Formula	Space group	Method	Distance to the next valence band [eV]
Na3H2F	C2/c	r²SCAN	0.15